Computed values

Q: What does r2SCAN meta-GGA give for IrZn4Ga (C2/c)?
A: The computed band gap with spin-orbit coupling is 0.00 eV.

Q: What does r2SCAN meta-GGA give for Pd$_{8}$Cu$_{2}$In (C2/m, No. 12)?
A: The unscreened plasma energy of free electrons is 4.28 eV, the least unscreened plasma energy over polarisations is 3.81 eV, the plasmonic quality −ε1/ε2 at 633 nm is 0.53, the sunlight absorbed by an opaque piece is 33 %, the daylight through a 10 nm film is 25 % and the width of hyperbolic range is 0.00 eV.

Q: What does DD-RSH-CAM give for the point defect F$_{Te}$ in wurtzite beryllium telluride?
A: The transition level above valence band (+1/0) is 1.99 eV, the transition level below conduction band (+1/0) is 1.16 eV, the transition level above valence band (0/-1) is 2.00 eV and the transition level below conduction band (0/-1) is 1.15 eV.

Q: What does r2SCAN meta-GGA give for Sc$_{2}$Ga$_{2}$Al$_{3}$ (C2/m, No. 12)?
A: The shear modulus is 61.7 GPa, the Young's modulus is 151 GPa, the Poisson ratio is 0.22, the density is 4.13 g/cm³, the hydrostatic bulk modulus is 90.6 GPa and the universal anisotropy index is 0.23.

Task: estimate the r2SCAN+U result for PdF2-type cobaltous fluoride.
Answer: mean on site force constant (Co) 187 N/m and mean on site force constant (F) 117 N/m

Task: estimate the r2SCAN meta-GGA result for Ca$_{8}$B$_{3}$N$_{8}$ (C2/m, No. 12).
Answer: volume 14.4 Å³/atom

Task: estimate the HSE06 hybrid DFT result for Al on Si's site next to C on N's site in beta-Si3N4 (P63/m).
Answer: net spin moment (charge +1) 1 μB, net spin moment (charge 0) 0 μB, net spin moment (charge -1) 1 μB and net spin moment (charge -2) 0 μB

Q: What does r2SCAN meta-GGA give for Sc$_{3}$NiB$_{7}$ (Cmcm, No. 63)?
A: The mean Bader charge (Sc) is 1.57 e, the mean Bader charge (Ni) is 0.17 e and the mean Bader charge (B) is -0.70 e.

Task: estimate the r2SCAN meta-GGA result for Ir$_{6}$ZnGa$_{5}$ (Immm, No. 71).
Answer: shear modulus 96.6 GPa, Young's modulus 256 GPa, Poisson ratio 0.33, density 15.8 g/cm³, hydrostatic bulk modulus 247 GPa and universal anisotropy index 0.00

Q: What does r2SCAN+rVV10 give for Sc$_{2}$Se$_{3}$ (scandium sesquiselenide) (C2/m, No. 12)?
A: The net magnetic moment is 0.00 μB/atom.

Task: estimate the r2SCAN+rVV10 result for Ba2LuInSe5 (Cmc21).
Answer: rms displacement at 298 K (In, a) 0.103 Å, rms displacement at 298 K (In, b) 0.125 Å, rms displacement at 298 K (In, c) 0.114 Å, rms displacement at 298 K (Se, a) 0.100 Å, rms displacement at 298 K (Se, b) 0.107 Å and rms displacement at 298 K (Se, c) 0.107 Å

Task: estimate the r2SCAN with HSE06 band edges result for the point defect C$_{Sb}$ in IrSb$_{2}$ (P2$_{1}$/c, No. 14) (site 4e at 0.16 0.64 0.32).
Answer: unpaired electrons (charge +1) 0.00 and unpaired electrons (charge 0) 1

Q: What does DFT (PBEsol) give for Cs$_{2}$InCrBr$_{6}$ (Fm$\bar{3}$m, No. 225) (remark: not the ground state; without LO-TO splitting)?
A: The highest zone-center phonon frequency is 236 cm-1.

Q: What does r2SCAN meta-GGA give for fergusonite yttrium orthoniobate?
A: The static dielectric constant is 19.6.

Task: estimate the r2SCAN meta-GGA result for AlGaP$_{2}$ (P$\bar{4}$m2, No. 115) (4 + 4 superlattice) (remark: doubtful).
Answer: lattice thermal conductivity along the c axis at 300 K 28.57 W/(m K)

Task: estimate the r2SCAN meta-GGA result for AgF (argentous fluoride) (P2$_{1}$/m, No. 11).
Answer: electrons per atom (filled shells, Ag 4d) 9.9, band centre from the Fermi level (filled shells, Ag 4d) -1.58 eV, electrons per atom (filled shells, F 2p) 5.7 and band centre from the Fermi level (filled shells, F 2p) -3.99 eV

Task: estimate the HSE06 hybrid DFT result for TaWCo$_{3}$Ni$_{3}$ (Amm2, No. 38).
Answer: lowest optical phonon at the zone centre (negative if imaginary) 95.06 cm⁻¹

Q: What does r2SCAN meta-GGA give for Hf$_{2}$CuZn$_{3}$ (Fmmm, No. 69)?
A: The permittivity at 633 nm (ε1) is -5.2 and the permittivity at 633 nm (ε2) is 17.

Q: What does r2SCAN+rVV10 give for C$_{28}$H$_{32}$N$_{6}$ (P$\bar{1}$, No. 2)?
A: The formation energy is -0.02 eV/atom.

Q: What does r2SCAN meta-GGA give for GaAl$_{2}$As$_{3}$ (Cc, No. 9)?
A: The density is 4.22 g/cm³, the energy above competing phases is 3 meV/atom and the cohesive energy is 3.67 eV/atom.

Task: estimate the SevenNet-l3i5 (machine-learned potential) result for YInRu$_{2}$O$_{7}$ (Imma, No. 74) (remark: not the ground state).
Answer: shear modulus (Hill average) 63.88 GPa, Young's modulus (Hill average) 170.0 GPa, Poisson's ratio (Hill average) 0.331, longitudinal speed of sound in a polycrystal 6.232 km/s, transverse speed of sound in a polycrystal 3.133 km/s and elastic Debye temperature 456.8 K

Q: What does r2SCAN+rVV10 give for Ni$_{3}$N(10$\bar{1}$1)/RbN$_{3}$(112)?
A: The shortest distance across is 1.89 Å and the interface dipole is 1.73 eV.

Q: What does r2SCAN meta-GGA give for Cu2Au4Ga (I4/mmm)?
A: The electrons per atom (filled shells, Ga 4p) is 2.7 and the band centre from the Fermi level (filled shells, Ga 4p) is -4.56 eV.

Task: estimate the r2SCAN+U result for LiMnAs$_{2}$O$_{7}$ (P1, No. 1).
Answer: Curie Weiss temperature -14 K